- BeSiSb2 [Amm2, No. 38]: SevenNet-l3i5 (machine-learned potential) cell volume (Z = 8) 792.2 Å³
- KCuC2 [P4/mmm]: rev-vdW-DF2 cell volume 88.93 Å³, number of formula units Z 1, volume per atom 22.23 Å³